When C18H10CrO5 (P-1, triclinic) is calculated with r²SCAN+rVV10, the volume is 10.4 Å³ per atom.
We ran HSE06 on Na3HfV2S6 (sodium hafnium vanadium sulfide) (C2/m, monoclinic) and found that its calculated least direct gap is 1.11 eV.
We ran HSE06 on CdO (cadmium oxide) (Fm-3m, cubic) (-0.8% [001] uniaxial strain) and found that its lowest optical phonon at the zone centre (negative if imaginary) is 239.6 cm⁻¹.
We ran r²SCAN + SOC on Si2BAs (I-42d) (remark: The undoped crystal's own electrons and holes change the coefficient by 10 μV/K or more up to 10¹⁸ per cm³ at 300 K, up to 10¹⁹ at 600 K and up to 10²⁰ at 900 K, and the second set's often at heavier doping and lower temperature too. Those values hang on the gap, and on giving electrons and holes the same relaxation time. r2SCAN usually makes a gap too narrow. HSE06 gives these bands a gap of 0.58 eV) and found that its undoped carriers of each sign (300 K) is 1.4e+17 per cm³, its undoped carriers of each sign (600 K) is 4.6e+18 per cm³ and its undoped carriers of each sign (900 K) is 2e+19 per cm³.
When the Sr-Pt-Cu-Ga compound Sr2PtCu3Ga4 (P-4m2, tetragonal) is calculated with r2SCAN, the absorption of a small sphere in water (400 to 700 nm) is 30 μm²/μm³ and the absorption of a small sphere in water (700 to 1350 nm) is 3.8 μm²/μm³.
When the Hf-Ni-Pt compound HfNi2Pt (Cmcm, orthorhombic) is calculated with r2SCAN, the field gradient Vzz (Hf) is -6.25 ×10²¹ V/m², the quadrupole coupling size (Hf) is 509 MHz, the highest NQR line (Hf) is 109 MHz, the field gradient Vzz (Ni) is 2.95 ×10²¹ V/m² and the field gradient's asymmetry (Ni) is 0.71.
When Ti2NiRh5 (Pbam) is calculated with r2SCAN, the mean Bader charge (Ti) is 1.55 e, the mean Bader charge (Ni) is -0.17 e and the mean Bader charge (Rh) is -0.58 e.
We ran r²SCAN+rVV10 on C8H6Br2CuN2 (C2/m, monoclinic) and found that its bulk over shear modulus is 2.27, its longitudinal sound speed is 3.58 km/s, its transverse sound speed is 1.89 km/s, its mean sound speed is 2.11 km/s, its Debye temperature is 278 K and its minimum lattice thermal conductivity is 0.80 W/(m K).
When W2Ru3Al (P4/mmm) (on the lattice of Ti2Ru3Al) is calculated with r2SCAN, the mean distance to the nearest neighbour is 2.616 Å and the mean distance from the W site to its 14 nearest neighbours is 2.828 Å.
When MgMo2O5 (magnesium molybdenum oxide) (Cmcm, orthorhombic) is calculated with r²SCAN+U, the mean on site force constant (Mg) is 147 N/m, the mean on site force constant (Mo) is 469 N/m and the mean on site force constant (O) is 220 N/m.
We ran r2SCAN on PdRuF5 (palladium ruthenium fluoride) (P-1, triclinic) and found that its volume is 13.9 Å³ per atom.
We ran r²SCAN+rVV10 on the Hf-Co-Cu-Au compound Hf6Co4Cu5Au (Amm2, orthorhombic) and found that its volume is 15.3 Å³ per atom.
We ran r2SCAN on a (100)-oriented surface of Fe-Ga compound FeGa3 (P4_2/mnm, tetragonal) (a half layer of Ga termination above FeGa2) and found that its tensile surface stress averaged over directions is 1.3 N/m.
We ran PBEsol on CoPt2 (Cmcm) and found that its magnetic moment is 0.85 μB per atom.
We ran r²SCAN+rVV10 on Cd2BiI (cadmium bismuth iodide) (I-42d, tetragonal) and found that its volume is 38.8 Å³ per atom.
When an O_N center in Al2BeSiN4 (I-42m, tetragonal) is calculated with HSE06, the transition level above valence band (+1/0) is 4.62 eV and the transition level below conduction band (+1/0) is 0.07 eV.
We ran PBEsol+DMFT on NiAu (R-3m) and found that its largest lasting moment of a d shell in the paramagnet is 0.493 μB, its largest instantaneous moment of a d shell is 1.022 μB and its mass enhancement of the quasiparticles is 3.478.
We ran r2SCAN on Mo2Cs3O6F3 (P6_3/mmc, hexagonal) and found that its static dielectric constant is 6.8.
We ran r2SCAN on Sn3P2O8 (C2/c, monoclinic) and found that its electrons per atom (filled shells, O 2p) is 5.0 and its band centre from the valence band top (filled shells, O 2p) is -4.02 eV.
When the Ca-Mg-Ga compound Ca3Mg4Ga4 (Immm, orthorhombic) is calculated with r2SCAN, the states at the Fermi level per eV per atom of its element (Ca 3d) is 0.54, the states at the Fermi level per eV per atom of its element (Ga 4s) is 0.019 and the states at the Fermi level per eV per atom of its element (Ga 4p) is 0.97.
We ran r²SCAN+rVV10 on BiMo3Te3 (bismuth molybdenum telluride) (Imma, orthorhombic) and found that its density is 7.50 g/cm³, its energy above competing phases is 19 meV/atom and its cohesive energy is 4.21 eV/atom.
We ran r²SCAN+rVV10 on InSb3S6 (P21/m) and found that its nearest neighbours (In–S) is 2.45 Å and its nearest neighbours (Sb–S) is 2.47 Å.
We ran HSE06 with r²SCAN's spin-orbit shift on ZrS2 on GaSe and found that its calculated lower sheet's gap is 2.98 eV and its calculated upper sheet's gap is 1.98 eV.
We ran r²SCAN+rVV10 on RuHBr4 (C2/c, monoclinic) and found that its energy above hull is 46 meV/atom, its cohesive energy is 2.81 eV/atom and its density is 4.23 g/cm³.